{"formula": "Sr4O3", "sg": "P-43m", "xc": "HSE06", "remark": "doubtful: two programs disagree under PBEsol", "Γ-point frequency of the computational cell's topmost phonon branch [cm^-1]": 356.8}
{"formula": "TiMoS2Te2", "sg": "P3m1", "case": "sheared by +3% between the [11-20] and [0001] axes", "xc": "r2SCAN+D3(BJ)", "lowest optical phonon frequency at Γ (imaginary shown as negative) [cm^-1]": 22.30}
{"formula": "Cu2HgSiTe3Se", "sg": "Cm", "case": "free carriers (electrons)", "xc": "HSE06 + SOC", "thermopower at room temperature for a doping level of 1e+18 cm⁻³ [μV/K]": -276, "thermopower at room temperature for a doping level of 1e+19 cm⁻³ [μV/K]": -117, "thermopower at room temperature for a doping level of 1e+20 cm⁻³ [μV/K]": -42}
{"formula": "InRuO3", "sg": "P2/c", "xc": "r2SCAN", "mass per unit volume [g/cm^3]": 7.71, "energy above the lowest-energy combination of other phases [meV per atom]": 95, "atomization energy per atom [eV atom⁻¹]": 4.81, "D(EF) [per eV per atom]": 0.04}
{"formula": "SrTlAlTeSe3", "sg": "Aem2", "xc": "r2SCAN", "remark": "without LO-TO splitting", "top zone-centre optical mode [cm^-1]": 362}
{"formula": "C8H9N3O2", "sg": "P-1", "xc": "r2SCAN+rVV10", "stiffness matrix element C44 [GPa]": 11.9, "stiffness matrix element C55 [GPa]": 4.4, "stiffness matrix element C66 [GPa]": 7.6, "stiffness matrix element C14 [GPa]": -1.5, "stiffness matrix element C15 [GPa]": 0.2, "stiffness matrix element C16 [GPa]": -1.3}
{"formula": "Ti3SnC2 MAX phase", "sg": "P63/mmc", "xc": "r2SCAN", "plasma frequency [eV]": 4.0, "square root of the mean-square Fermi velocity [×10⁶ m/s]": 0.48, "electron–phonon coupling-weighted log-average phonon energy ħω_log [meV]": 34, "coupling-weighted RMS phonon energy [meV]": 44, "EPC constant λ × second moment of the phonon energy ⟨ω²⟩ [meV²]": 490, "phonon energy at which the cumulative electron-phonon coupling λ(ω) reaches half its total [meV]": 34}
{"formula": "Ga4As3Bi", "sg": "P-43m", "xc": "PBEsol", "bulk elastic modulus [GPa]": 60}
{"formula": "Hf3Ti4As4", "sg": "Immm", "xc": "r2SCAN", "spectral reflectance R(λ) at 450 nm [%]": 48, "spectral reflectance R(λ) at 550 nm [%]": 52, "spectral reflectance R(λ) at 633 nm [%]": 51, "spectral reflectance R(λ) at 650 nm [%]": 52}
{"formula": "KNaIn2Br4", "sg": "P2/m", "xc": "PET-OMAD-S (machine-learned potential)", "formation energy [eV atom⁻¹]": -1.19}
{"formula": "cubic Rb2KGaF6", "xc": "r2SCAN", "formation energy [eV atom⁻¹]": -3.07}
{"formula": "Si2N2O(110) (Cmc21) covered by TaB2(0001) (P6/mmm)", "xc": "r2SCAN+rVV10", "shortest distance across the interface [Å]": 2.05, "interface dipole potential [eV]": 0.55}
{"formula": "Ga4SnSe7", "sg": "Pc", "case": "on the r2SCAN+rVV10 structure", "xc": "evGW0", "computed minimum vertical gap between the valence and conduction bands [eV]": 3.22, "experimental value": "band gap = 2.55 eV (monoclinic, single crystal)"}
{"formula": "Al35VN36", "sg": "P3m1", "xc": "r2SCAN", "remark": "the magnetic order is undecided", "maximum local magnetic moment [μB]": 1.46, "μ0M [T]": 0.03, "min(E_non-FM) − EFM [meV per magnetic atom]": 0.0}
{"formula": "RbAgPu2Se4", "sg": "Cmcm", "xc": "r2SCAN+rVV10", "net spin moment [μB per atom]": 1.25}
{"formula": "MgCu4P2", "sg": "P42/mnm", "case": "-0.8% biaxial strain in the (001) plane", "xc": "r2SCAN", "lattice parameter a [Å]": 7.061, "c lattice constant [Å]": 3.775, "mass per unit volume [g/cm^3]": 6.008, "mean nearest-neighbour distance [Å]": 2.335, "smallest first-neighbour distance of magnesium [Å]": 2.705, "longest Mg bond length in the first coordination shell [Å]": 3.221}